DFT results

Mn₃Zn₂Ga₂ [C2/m]; DFT (r2SCAN); magnetic moment: 10.27 μB/formula unit
Rb₂CdZnH₂Te₂ [Pna2₁]; r²SCAN+rVV10; magnetic moment: 0.00 μB/formula unit
NiNbO3 [R-3c]; DFT-PBEsol (remark: another spin order may be lower); magnetic moment: 1.00 μB/formula unit
FeCuZn3 [P21/m]; DFT (r2SCAN); magnetic moment: 0.00 μB/formula unit
TaFePtNi [P4mm]; DFT-PBE (remark: another spin order may be lower); magnetic moment: 3.50 μB/formula unit
Cs₃Hg₂NiF₉ [P3̄m1]; r²SCAN+U; magnetic moment: 0.00 μB/formula unit
Mg3CdTe4 [P-43m]; r²SCAN+rVV10; magnetic moment: 0.00 μB/formula unit
Fe₅Co₂Pt [R3m]; hybrid DFT (HSE06) (remark: another spin order may be lower); magnetic moment: 19.82 μB/formula unit
SrCu₂InSn [P4/nmm]; DFT (r2SCAN); magnetic moment: 0.00 μB/formula unit
Na2La3PS4 [R-3m]; DFT (r2SCAN); magnetic moment: 0.00 μB/formula unit
KMoSbO₆ [Ima2]; DFT (r2SCAN); magnetic moment: 0.00 μB/formula unit
CuSiAsS [R3m]; r²SCANh; magnetic moment: 0.00 μB/formula unit
AlPO₄ [P2₁]; hybrid DFT (HSE06); magnetic moment: 0.00 μB/formula unit
MnGeP₂ [I4̄2d]; optB88-vdW (remark: in its own antiferromagnetic order); magnetic moment: 0.00 μB/formula unit
LuCr₂AlO₆ [R3]; DFT-PBEsol (remark: another spin order may be lower); magnetic moment: 6.0 μB/formula unit
ZrCo₂Rh₅ [P4/mmm]; DFT (r2SCAN); magnetic moment: 0.00 μB/formula unit
NaCuNb₂S₄ [P2₁/m]; DFT (r2SCAN); magnetic moment: 0.00 μB/formula unit
TiIr [P4/mmm]; DFT-PBEsol; magnetic moment: 0.00 μB/formula unit
perovskite TmCoO₃; r²SCAN+U (remark: 4f moments left out); magnetic moment: 0.00 μB/formula unit
Hf₂IrN₂ [I4/mmm]; DFT (r2SCAN); magnetic moment: 0.00 μB/formula unit
Ti₂Pd₉Bi [P4/mmm]; DFT (r2SCAN); magnetic moment: 0.00 μB/formula unit
SiO₂ [I4̄2d]; DFT (r2SCAN); magnetic moment: 0.00 μB/formula unit
Co₆Al₅Si [Cmmm]; TM (remark: other calculations of this phase find no net moment); magnetic moment: 1.68 μB/formula unit
Na₇Fe₃O₈ [P1̄]; r²SCAN+U; magnetic moment: 0.00 μB/formula unit
AgSbSe2 [Fd-3m]; r²SCAN+rVV10; magnetic moment: 0.00 μB/formula unit
PbBi2Se4 [R-3m]; r²SCAN+rVV10; magnetic moment: 0.00 μB/formula unit
VFeCoNi [Pmmm]; WC (remark: doubtful); magnetic moment: 1.73 μB/formula unit
LaTi₂Pd₂ [C2/m]; DFT (r2SCAN); magnetic moment: 0.00 μB/formula unit
CoNiAgAl₃ [P4mm]; DFT (r2SCAN) (remark: another spin order may be lower); magnetic moment: 0.69 μB/formula unit
Li₇Si₂B [R3̄m]; DFT-PBE; magnetic moment: 0.00 μB/formula unit
Sc₈IrAu₂ [C2/m]; DFT (r2SCAN); magnetic moment: 0.94 μB/formula unit
YGeS [P4/nmm]; r²SCAN+rVV10; magnetic moment: 0.00 μB/formula unit